Computed values

Formula & Space group & Case & Method & Result \\
\hline
Hg2GeTe4 & I-4 & - & MACE-MPA-0 (machine-learned potential) & elastic constant C44 14.51 GPa; Poisson's ratio (Hill average) 0.252; longitudinal speed of sound in a polycrystal 2.292 km/s; transverse speed of sound in a polycrystal 1.321 km/s; elastic Debye temperature 133.5 K \\
TiAlB4 & P6/mmm & 1 + 1 superlattice & PET-MAD-S 1.6 (machine-learned potential) & elastic constant C44 42.97 GPa; Poisson's ratio (Hill average) 0.263 \\